Computed values

Calculations on PdRu2O4 [P2/m] with r²SCAN yield a unit-cell volume (7 atoms) of 94.43 Å³.
Calculations on Cd1 Mg1 O4 Zn2 [P3m1] with DFT-LDA yield a unit-cell volume (8 atoms) of 99.48 Å³.